First-principles data

Zr-V-Ni-Ru compound Zr4V4Ni3Ru in #38 / DFT-r2SCAN / cell volume V (24 atoms): 373.0 Å³ / volume per atom: 15.54 Å³
bütschliite K2CaC2O6 / LDA+U / cell volume V (hexagonal axes): 423.5 Å³ / number of atoms in the cell: 33
ordered Zr2NTe0.5Se0.5 in #187 / AM05 / cell volume V (8 atoms): 130.3 Å³
zinc beryllium oxide (Zn2BeO3) in #15 / DFT-r2SCAN / cell volume V: 252.2 Å³ / number of formula units Z: 4
iron nickel telluride (Fe2Ni13Te) in #123 / DFT-r2SCAN / cell volume V (16 atoms): 180.6 Å³
Au2CdSiSe4 in #121 / MS0 / cell volume V: 398.7 Å³ / number of formula units Z: 2
Ba-Ni-Ag compound Ba2Ni2Ag in #71 / DFT-r2SCAN / cell volume V: 248.3 Å³ / number of formula units Z: 2
ScAgTi2O6 in I-42m / PET-OMat-S (machine-learned potential) / cell volume V (Z = 2): 221.3 Å³